Calculated properties

Q: What does HSE06 give for Cu1 Fr1 H4 [#12]?
A: The calculated E_g^dir is 2.81 eV, the calculated E_g^SOC is 2.71 eV and the calculated lowest direct energy gap with spin–orbit effects is 2.80 eV.

Task: estimate the HSE06 result for double perovskite Ba2CdWO6.
Answer: calculated E_g^dir 4.74 eV, calculated E_g^SOC 4.45 eV and calculated lowest direct energy gap with spin–orbit effects 4.67 eV

Task: estimate the HSE06 result for Cs4Sn3Br10 [I4/mmm].
Answer: calculated E_g^dir 1.13 eV, calculated E_g^SOC 0.89 eV and calculated lowest direct energy gap with spin–orbit effects 0.89 eV

Task: estimate the HSE06+D3 result for B1 Te1 [#164].
Answer: calculated E_g^dir 3.09 eV and crystallographic density D_x 5.85 g/cm^3

Task: estimate the HSE06 result for BaSc2Si3O10 [P21/m].
Answer: calculated E_g^dir 6.88 eV and calculated E_g^SOC 6.84 eV

Task: estimate the HSE06 result for Br2 Cl3 Cs6 H1 [#12].
Answer: calculated E_g^dir 4.40 eV and calculated E_g^SOC 4.20 eV

Q: What does HSE06 give for Be1 Pu1 Rb1 Se3 [#11]?
A: The calculated E_g^dir is 2.11 eV.

Task: estimate the HSE06 result for Cl8 Fe2 Na1 Tl3 [#5].
Answer: calculated E_g^dir 3.76 eV and calculated E_g^SOC 3.72 eV